Simulation summary

Compound & Space group & Theory & Unit cell volume (Z = 2) [Å³] \\
\hline
Zn$_5$HgSiO$_8$ & Immm & r2SCAN & 324.7 \\